MnCo2Ga8 [P4/mmm]
functional: r²SCAN
magnetic moment: 0.74 μB/formula unit

K6NaGeVO8 [P-1]
functional: HSE06
net moment: 0.00 μB per formula unit

CuNbCl6 [R3]
functional: r2SCAN+D4
total spin moment per formula unit: 0.00 μB

CuMoF8 [P21]
functional: r2SCAN+U
magnetic moment: 0.00 μB/formula unit

L21 Rh2MnSn
functional: rVV10
remark: in its own antiferromagnetic order
net magnetic moment: 0.00 μB/formula unit

TiRh2Sn2 [P-3m1]
functional: r²SCAN
magnetic moment: 0.00 μB per formula unit

Ni7Rh2Cu [P-1]
functional: r²SCAN
magnetic moment: 6.95 μB/formula unit

MnCo5 [P-62m]
functional: PBEsol+SOC
remark: doubtful
net moment per formula unit: 3.15 μB

NdScO4 [Cm]
functional: r²SCAN
remark: another spin order may be lower
net moment: 3.0 μB per formula unit

Co3Pd3In2Bi2 [Pmm2]
functional: GGA-PBEsol
remark: another spin order may be lower
magnetic moment per formula unit: 2.66 μB

Bi2RuAlO6 [R-3]
functional: rSCAN
remark: another spin order may be lower
magnetic moment: 1.0 μB per formula unit

Hg2In3 [R-3m]
functional: r²SCAN
net magnetic moment per formula unit: 0.00 μB

FeIrPdGa [F-43m]
functional: r²SCAN
remark: doubtful; another spin order may be lower
magnetic moment: 3.83 μB/formula unit

Cu2AgNi3O6 [C2/m]
functional: OFR2
remark: another spin order may be lower
total spin moment: 3.0 μB per formula unit

Y3CoZn2 [P4/mmm]
functional: LDA
net moment per formula unit: 0.00 μB

CrC2 [P6/mmm]
functional: OFR2
remark: not the ground state
magnetic moment per formula unit: 2.25 μB

Fe2CoNi5 [Cmmm]
functional: mTASK
remark: another spin order may be lower
magnetic moment: 11.68 μB per formula unit

KLaVWO6 [R-3]
functional: HSE06
total magnetic moment: 0.00 μB/formula unit

Co2MnPd [P4/nmm]
functional: GGA-PBEsol
remark: another spin order may be lower
magnetic moment: 5.59 μB/formula unit

FeBeB [Pnma]
functional: r²SCAN
magnetic moment per formula unit: 0.00 μB

ZrCo4Sn [F-43m]
functional: LDA+SOC
net moment per formula unit: 2.72 μB

Zr2SnH3 [P-3m1]
functional: r²SCAN
magnetic moment: 0.00 μB per formula unit

CsMgI3 [P63/mmc]
functional: r2SCAN+rVV10
net magnetic moment: 0.00 μB/formula unit

Ni15ZnAl4 [P4/mmm]
functional: r²SCAN
total spin moment: 5.03 μB per formula unit